Computed values

| crystal | space group | system | theory | a [Å] | cell length b [Å] | unit-cell edge length c [Å] | average bond length at the dopant site (4 nearest neighbors) [Å] | lattice volume change on a per-atom basis [%] |
|---|---|---|---|---|---|---|---|---|
| Sn$_6$CGe$_5$ | P1, No. 1 | P-on-Ge substitution ($\mathrm{P_{Ge}}$) (site 5 of 5), 1 in 10 | DFT-PBEsol | 4.182 | 7.293 | 11.17 | 2.591 | -0.167 |